Simulation summary

Sc₃GeN₂ (P6₃/mmc, no. 194), P = 3 GPa by DFT-r2SCAN → cell volume per atom 14 Å³/atom
Sc₂NbFe₉ (R3̄m, no. 166) by r2SCAN+SOC → total spin magnetisation (μ₀M_spin) 1.26 T
BaSiAs₂ (I4̄2d, no. 122), temperature: 300 by Boltzmann equation in r2SCAN+rVV10 → Tr(κ_L)/3 at room temperature from DFT (r2SCAN) and the Boltzmann transport equation 1.75 W m⁻¹ K⁻¹, lowest directional κ_L at room temperature (r2SCAN, phonon BTE) 1.12 W m⁻¹ K⁻¹, lattice thermal conductivity anisotropy ratio κ_max/κ_min at room temperature (BTE, r2SCAN) 1.85, mean fractional phonon linewidth at room temperature from r²SCAN Boltzmann transport calculations 1.78 %, wave-like tunneling fraction of the lattice thermal conductivity at room temperature from the Boltzmann transport equation with r2SCAN 6.00 %
Ni₃Ti₃Te₂O₁₆ (Cm, no. 8) by r2SCAN+U → Weiss temperature 22 K
Na₂HfAs₂ (P3̄m1, no. 164) by TPSS → cell volume per atom 23 Å³/atom
MgSnS₃ (R3̄, no. 148) by r2SCAN+rVV10 (remark: doubtful: it includes the strain energy of another functional's geometry) → formation energy per atom -1.0 eV/atom
PrCu₂Sn₂(1 0 0) (P4/nmm, no. 129), 6.6 Å thick by MACE-MPA-0 (machine-learned potential) → surface energy per unit area 0.9 J/m²
MgGeP₂ (Amm2, no. 38) by DFT-PBEsol → cell volume per atom 22 Å³/atom